Simulation summary

Formula & Symmetry & Functional & Result \\
\hline
LaLuGa2O6 & I-42m, no. 121 & r²SCAN & unit cell volume 224.1 Å³; number of formula units Z 2 \\
MgF2 & Pn-3m & r²SCAN & volume of the unit cell (6 atoms) 80.64 Å³; volume per atom 13.44 Å³ \\